First-principles data

* HfMn11B in P1: DFT (r2SCAN) ΔE_hull 162 meV per atom, atomization energy per atom 3.68 eV/atom, DOS(E_F) 0.64 per eV per atom, γ_band 19.6 mJ/(mol K²), theoretical density 7.61 g/cc, formation energy with SOC 0.016 eV/atom
* InAgLa4 in P4/mmm: DFT (r2SCAN) ΔE_hull 49 meV per atom, atomization energy per atom 3.80 eV/atom, DOS(E_F) 0.78 per eV per atom, γ_band 11.04 mJ/(mol K²), theoretical density 6.58 g/cc
* CoY2 in C2/m: DFT (r2SCAN) ΔE_hull 26 meV per atom, atomization energy per atom 4.37 eV/atom, DOS(E_F) 0.60 per eV per atom, γ_band 4.23 mJ/(mol K²), theoretical density 5.24 g/cc
* MgCa4B3N6 in Im-3m: DFT (r2SCAN) ΔE_hull 33 meV per atom, atomization energy per atom 5.35 eV/atom, DOS(E_F) 0.57 per eV per atom, γ_band 18.8 mJ/(mol K²), theoretical density 2.78 g/cc
* ScRh2Zn in Fm-3m: DFT (r2SCAN) ΔE_hull 9 meV per atom, atomization energy per atom 4.92 eV/atom, DOS(E_F) 0.44 per eV per atom, γ_band 4.20 mJ/(mol K²), theoretical density 8.88 g/cc
* IrSr2P in Amm2: r2SCAN+rVV10 ΔE_hull 111 meV per atom, atomization energy per atom 4.56 eV/atom, DOS(E_F) 0.28 per eV per atom, γ_band 2.68 mJ/(mol K²), theoretical density 6.42 g/cc, formation energy with SOC -0.783 eV/atom
* Bi2Mg5EuSb2 in P-3m1: r2SCAN+rVV10 ΔE_hull 0.0 meV per atom, atomization energy per atom 2.83 eV/atom, DOS(E_F) 0.06 per eV per atom, γ_band 1.3 mJ/(mol K²), theoretical density 5.48 g/cc, formation energy with SOC -0.595 eV/atom
* InNiMg2 in P6_3/mmc: DFT (r2SCAN) ΔE_hull 3 meV per atom, atomization energy per atom 2.79 eV/atom, DOS(E_F) 0.37 per eV per atom, γ_band 3.48 mJ/(mol K²), theoretical density 5.03 g/cc